DFT results

cubic Mo2NiGa [F-43m]; DFT-PBEsol; DOS within ~0.2 eV of E_F 0.976 states/eV per atom; mean Fermi velocity ⟨v_F⟩ 2.672 10⁵ m/s
Ba2Nb3WO12 [R-3m]; r2SCAN+U; B/G ratio 1.33; v_l 5.96 km/s; S-wave velocity V_S 3.65 km/s; Debye sound velocity v_D 4.03 km/s; Debye temperature 479 K; lower limit of lattice thermal conductivity 1.2 W/(m K)
Al3H7S [P3m1]; r2SCAN+rVV10; cell volume per atom 13 Å³/atom
hexagonal yttrium phosphate; DFT (r2SCAN); ΔE(VB1–VB2) 0.21 eV
tetragonal AgAl3As2Te2 [P-4m2], vacant Te site (Va_Te); hybrid DFT (HSE06); ε(-1/0) − E_v 0.78 eV; E_c − ε(-1/0) 0.76 eV; ε(-2/-1) − E_v 1.33 eV; E_c − ε(-2/-1) 0.20 eV
orthorhombic Sr4GaON3 [Pbca]; hybrid DFT (HSE06); calculated smallest direct band-gap energy E_g,dir 2.29 eV; calculated band gap with SOC 2.27 eV
trigonal TaNb2SiC4 [P3m1]; DFT-PBEsol; DOS within ~0.2 eV of E_F 0.482 states/eV per atom; Hill-averaged shear modulus G_H 70.18 GPa; isotropic Young's modulus in the Voigt–Reuss–Hill (VRH) scheme 189.3 GPa; second-order elastic constant C11 321.5 GPa; second-order elastic constant C12 134.4 GPa; second-order elastic constant C13 149.8 GPa
SrLaScO4 [Cmc21], holes; HSE06+SOC; Seebeck coefficient S at T = 300 K and doping concentration 1e+18 cm⁻³ 616 μV/K; Seebeck coefficient S at T = 300 K and doping concentration 1e+19 cm⁻³ 419 μV/K; Seebeck coefficient S at T = 300 K and doping concentration 1e+20 cm⁻³ 233 μV/K; Seebeck coefficient S at T = 300 K and doping concentration 1e+21 cm⁻³ 111 μV/K